Simulation summary

formula  space group  functional  lowest Γ-point optical phonon frequency (r2SCAN, negative if imaginary) [cm-1]  frequency of the top phonon branch at Γ at the r2SCAN level, ignoring LO-TO splitting [cm-1]  lowest phonon frequency at cell-doubling wave vectors from r2SCAN (negative values denote imaginary modes) [cm-1]  r2SCAN most negative phonon frequency (0 if no imaginary modes) [cm-1]  highest frequency in the r²SCAN phonon dispersion [cm-1]  phonon DOS centroid (r2SCAN) [cm-1]
Ni₃RhAl₄  No. 123  r2SCAN, harmonic  111  402  59  0  402  238